DFT results

BaMnAs$_{2}$ [I4/mmm], external pressure of 1.5 GPa / PBEsol / volume per atom 22.7 Å^3/atom
Ti2FeNiIr2Al2 [P-4m2] / r2SCAN / minimum Ti–Fe interatomic distance 2.58 angstrom / minimum Ti–Ir interatomic distance 2.58 angstrom / minimum Ir–Al interatomic distance 2.59 angstrom / minimum Ni–Al interatomic distance 2.59 angstrom